Computed values

At the PBEsol+D3(BJ) level, ordered Ga<sub>0.5</sub>Al<sub>0.5</sub>Sb (Pmn2<sub>1</sub>) shows a conventional cell volume (8 atoms) of 224.1 Å³ and a volume per atom of 28.02 Å³.
At the PBEsol level, NbP (I41md) shows a conventional cell volume (Z = 4) of 124.4 Å³.
At the r2SCAN level, TbTiSi (P4/nmm) shows a conventional cell volume (Z = 2) of 124.6 Å³.
According to r2SCAN, LaTa<sub>6</sub>Mo<sub>2</sub>C<sub>8</sub> (P-1) has a conventional cell volume of 245.1 Å³ and a number of atoms in the cell of 17.
According to PBEsol, VPF (Cmmm) (remark: not the ground state) has a conventional cell volume (12 atoms) of 170.0 Å³.
At the r2SCAN level, lithium niobite (LiNbO<sub>2</sub>) (P-6m2) shows a conventional cell volume of 39.16 Å³ and a number of atoms in the cell of 4.
According to PBE, burnt lime (CaO) has a conventional cell volume (8 atoms) of 112.7 Å³.
At the r2SCAN level, LiN3·H2O (P63/mcm) shows a conventional cell volume of 400.7 Å³, a number of atoms in the cell of 42 and a volume per atom of 9.540 Å³.
According to r2SCAN, Sr2La3Ge3 (P63/mcm) has a conventional cell volume (16 atoms) of 504.2 Å³ and a volume per atom of 31.51 Å³.
According to PBEsol, 211 MAX phase Zr<sub>2</sub>AlC has a conventional cell volume of 136.2 Å³, a number of atoms in the cell of 8 and a volume per atom of 17.03 Å³.
At the r2SCAN level, Zn<sub>4</sub>Ta<sub>2</sub>O<sub>9</sub> (P-3c1) shows a conventional cell volume of 327.9 Å³ and a number of formula units Z of 2.
According to r²SCAN+D3(BJ), BTe (P-3m1) has a conventional cell volume (4 atoms) of 84.18 Å³.